Simulation summary

RhPd3Zn4 (P4/mmm) / HSEsol / volume of the conventional unit cell: 107.5 Å³ / number of atoms in the cell: 8